Within PBEsol, tetragonal YNbO4 in I41/a (+2.4% biaxial strain in the (001) plane) is found to have a lowest optical phonon at the zone centre (negative if imaginary) of 113.8 cm⁻¹, a mean electronic relative permittivity of 4.810, a long-wavelength refractive index (mean over directions) of 2.193 and a birefringence (extraordinary less ordinary index) of -0.085.
orthorhombic AuRh₂Nb in Pmmn was studied in r2SCAN, where its reflectance (450 nm) equals 59 %, its reflectance (550 nm) equals 57 %, its reflectance (633 nm) equals 58 % and its reflectance (650 nm) equals 58 %.
Within r2SCAN+rVV10, monoclinic BaSbAs₂ in C2/m is found to have a bulk over shear modulus of 1.59, a longitudinal sound speed of 3.53 km/s, a transverse sound speed of 2.07 km/s, a mean sound speed of 2.29 km/s, a Debye temperature of 220 K and a minimum lattice thermal conductivity of 0.45 W/(m K).
Within r2SCAN+rVV10, cubic PbS (100) grown on cubic CdS (100) is found to have a work of separation of 0.645 J/m², a shortest distance across of 2.64 Å and an interface dipole of -0.385 eV.
tetragonal Ni₄Ti₃Sb₄ in I4̄2m was studied in r2SCAN + SOC (remark: The undoped crystal's own electrons and holes change the coefficient by 10 μV/K or more up to 10¹⁸ per cm³ at 600 K and up to 10²⁰ at 900 K, and the second set's often at heavier doping and lower temperature too. Those values, of which some even have their sign reversed, hang on the gap, and on giving electrons and holes the same relaxation time. HSE06 gives these bands a gap of 0.81 eV), where its undoped Seebeck coefficient (600 K) equals -25 μV/K and its undoped Seebeck coefficient (900 K) equals -73 μV/K.
tetragonal ordered InAs₀.₅P₀.₅ in I4̄2d was studied in HSE06 + SOC, where its undoped conductivity over relaxation time (a, 600 K) equals 0.00065 ×10¹⁸ per Ω m s, its undoped conductivity over relaxation time (a, 900 K) equals 0.021 ×10¹⁸ per Ω m s, its undoped conductivity over relaxation time (c, 600 K) equals 0.00065 ×10¹⁸ per Ω m s and its undoped conductivity over relaxation time (c, 900 K) equals 0.021 ×10¹⁸ per Ω m s.
Within PBEsol, triclinic ordered MgTe₀.₂₅Se₀.₂₅S₂.₅ in P1̄ (under an applied pressure of 3 GPa) is found to have a volume of 19.6 Å³ per atom.
Within r2SCAN, monoclinic RhPtBa₂O₆ in C2/m is found to have a site moments (Pt) of 0.09 μB.
Within r2SCAN with HSE06 band edges, the VPd₂/4H-SiC (0001̄) contact (remark: this method failed its lab check) is found to have an electron barrier of 1.29 eV and a hole barrier of 1.84 eV.
Within PBEsol, orthorhombic AlGa₅P₆ in Pmm2 is found to have a static dielectric constant of 12.3.
AgMg2InSe4 in Cm was studied in r2SCAN+rVV10 (remark: without LO-TO splitting), where its highest zone-center phonon equals 314 cm⁻¹.
tetragonal Bi₂NbTi₅ in P4̄m2 was studied in r2SCAN, where its magnon bandwidth equals 333 meV.